According to HSE06 + spin-orbit coupling, holes in the valence band of ScIn(BO3)2 (R-3) has a thermoelectric power at 600 K and a carrier density of 1e+18 cm⁻³ of 768 μV K⁻¹, a thermoelectric power at 600 K and a carrier density of 1e+19 cm⁻³ of 570 μV K⁻¹, a thermoelectric power at 600 K and a carrier density of 1e+20 cm⁻³ of 373 μV K⁻¹ and a thermoelectric power at 600 K and a carrier density of 1e+21 cm⁻³ of 184 μV K⁻¹.

At the r2SCAN+U+rVV10 level, C6H12CaCoO12 (C2/c) shows a conduction-band density-of-states effective mass of 20 m_0, an effective DOS Nc (T = 300 K) of 2.3e+21 cm⁻³, a separation between the lowest conduction band and the next one of the same spin of 0.18 eV, an effective hole mass for density of states calculations of 21 m_0, a VB effective density of states at 300 K of 2.4e+21 cm⁻³ and a separation of the two highest valence bands in the VBM spin channel of 0.13 eV.